Formula, Space group, Method, Result
Ta2NbV, "P4/mmm, no. 123", DFT (r2SCAN), mean Bader basin volume (Ta) 19.1 Å³; mean Bader basin volume (Nb) 17.1 Å³; mean Bader basin volume (V) 13.2 Å³
CsGdS2, "P63/mmc, no. 194", r2SCAN+rVV10, mean Bader basin volume (Cs) 35.3 Å³; mean Bader basin volume (Gd) 17.0 Å³; mean Bader basin volume (S) 32.3 Å³
thallium(I) nitrate-III, "Pnma, no. 62", DFT (r2SCAN), mean Bader basin volume (Tl) 28.1 Å³; mean Bader basin volume (N) 5.2 Å³; mean Bader basin volume (O) 14.0 Å³
FrTiVF6, "Imma, no. 74", r2SCAN+U, mean Bader basin volume (Fr) 42.2 Å³; mean Bader basin volume (Ti) 8.1 Å³; mean Bader basin volume (V) 10.2 Å³; mean Bader basin volume (F) 15.0 Å³
Fe7CoN2, "Fm-3m, no. 225", DFT (r2SCAN), mean Bader basin volume (Fe) 11.2 Å³; mean Bader basin volume (Co) 13.5 Å³; mean Bader basin volume (N) 8.2 Å³
KAu3S2, "P-3m1, no. 164", r2SCAN+rVV10, mean Bader basin volume (K) 22.8 Å³; mean Bader basin volume (Au) 27.1 Å³; mean Bader basin volume (S) 24.3 Å³
BaAg2SnSe4, "I222, no. 23", r2SCAN+rVV10, mean Bader basin volume (Ag) 22.6 Å³; mean Bader basin volume (Ba) 27.6 Å³; mean Bader basin volume (Sn) 19.7 Å³; mean Bader basin volume (Se) 32.4 Å³
K3La2PrS6, "C2/m, no. 12", r2SCAN+rVV10, mean Bader basin volume (K) 21.3 Å³; mean Bader basin volume (La) 21.4 Å³; mean Bader basin volume (Pr) 20.2 Å³; mean Bader basin volume (S) 35.7 Å³
Cs3Ga2F9, "P63/mmc, no. 194", DFT (r2SCAN), mean Bader basin volume (Cs) 33.9 Å³; mean Bader basin volume (Ga) 6.8 Å³; mean Bader basin volume (F) 15.3 Å³
LaPd2In, "P63/mmc, no. 194", DFT (r2SCAN), mean Bader basin volume (La) 21.9 Å³; mean Bader basin volume (Pd) 22.4 Å³; mean Bader basin volume (In) 21.6 Å³
Mn23C6, "Fm-3m, no. 225", DFT (r2SCAN), mean Bader basin volume (Mn) 10.7 Å³; mean Bader basin volume (C) 9.4 Å³
C20H6F8N6O6, P-1, r2SCAN+rVV10, mean Bader basin volume (C) 7.2 Å³; mean Bader basin volume (H) 6.0 Å³; mean Bader basin volume (O) 13.6 Å³; mean Bader basin volume (N) 15.6 Å³; mean Bader basin volume (F) 15.1 Å³